DFT results

- YRhGe(100) surface (Pnma, no. 62), outermost layer a half layer of Y, subsurface Rh: r²SCAN surface energy 1.65 J/m²
- NaCl-type ThGe (100)/NaTl-type LiGa (100) interface: r2SCAN+rVV10 work of separation 1.66 J/m², shortest distance across 2.84 Å, contact potential 0.11 eV
- SrBAsO5 (P3121, no. 152): r²SCAN (remark: has imaginary modes; without LO-TO splitting) highest zone-center phonon 1158 cm⁻¹
- ordered Hf0.25Zr0.75S2 (R-3m, no. 166), at 300 K: r2SCAN+rVV10 median speed (heat carriers along the best direction) 2.8 km/s, median lifetime (heat carriers along the best direction) 39 ps
- Cd2SnS2Se(11-20) surface (P3m1, no. 156), 4.0 Å film: WC (remark: doubtful: it includes the strain energy of another functional's geometry) surface energy 0.28 J/m²
- ScPtAs (F-43m): r²SCAN density 9.06 g/cm³, energy above competing phases 9 meV/atom, states at Fermi level 0.00 per eV per atom
- MnU2O2Se3 (I4/mmm): r²SCAN theoretical band gap 0.00 eV
- Ba2Pt3In5 (Ibam): r²SCAN states at Fermi level with spin-orbit coupling 0.54 per eV per atom